Calculated properties

ordered Sn<sub>0.125</sub>Si<sub>0.375</sub>Ge<sub>0.5</sub> in P3m1; optB88-vdW; DOS within ~0.2 eV of E<sub>F</sub>: 0.110 states/eV per atom
CaAu4Ag2 in I4/mmm, (101) surface, 12.8 Å film; LDA; DOS within ~0.2 eV of E<sub>F</sub>: 0.309 states/eV per atom
Ta2SiGe3 in Cm, on the lattice of Mo2SiGe3; SCAN; DOS within ~0.2 eV of E<sub>F</sub>: 0.250 states/eV per atom
Cr<sub>2</sub>Ta<sub>3</sub> in I4/mmm; optB88-vdW; DOS within ~0.2 eV of E<sub>F</sub>: 1.132 states/eV per atom
RhNb<sub>4</sub>Ta<sub>3</sub>(110) slab in P4/mmm, 6.9 Å film; r2SCAN; DOS within ~0.2 eV of E<sub>F</sub>: 1.260 states/eV per atom
NiEuGe<sub>3</sub> in I4mm; PBEsol; DOS within ~0.2 eV of E<sub>F</sub>: 0.640 states/eV per atom; spin polarization around the Fermi energy: 49.67 %; largest local magnetic moment (spin contribution): 6.708 μ_B
Pt<sub>5</sub>Y<sub>4</sub>Ca(101) slab in P4/mmm, 13.5 Å film; SOGGA; DOS within ~0.2 eV of E<sub>F</sub>: 0.578 states/eV per atom
InSnSeS in R3m; LDA; DOS within ~0.2 eV of E<sub>F</sub>: 0.563 states/eV per atom; average Fermi velocity: 5.346 10⁵ m/s
L12 Ir<sub>3</sub>Ta in Pm-3m; r2SCAN+rVV10; DOS within ~0.2 eV of E<sub>F</sub>: 0.309 states/eV per atom; average Fermi velocity: 6.662 10⁵ m/s
AlY<sub>2</sub>Si<sub>2</sub> in Immm, -0.5% biaxial strain in the (001) plane; LDA; DOS within ~0.2 eV of E<sub>F</sub>: 0.489 states/eV per atom; energy relative to the unstrained structure: 0.576 meV atom⁻¹; average in-plane stress (tensile positive): -0.965 GPa
ordered Al<sub>0.5</sub>Ga<sub>0.5</sub>Te in P4/nmm, -1.5% biaxial strain in the (001) plane, other dimensions held; AM05 (remark: doubtful: the k-mesh, or the interpolation on it, may be too coarse); DOS within ~0.2 eV of E<sub>F</sub>: 0.423 states/eV per atom
Heusler GaMnCo<sub>2</sub>; LDA; DOS within ~0.2 eV of E<sub>F</sub>: 0.554 states/eV per atom; average Fermi velocity: 1.915 10⁵ m/s; spin polarization around the Fermi energy: 79.61 %; largest local magnetic moment (spin contribution): 2.547 μ_B; vs expt.: ordered moment 3 μB (L21, for Mn)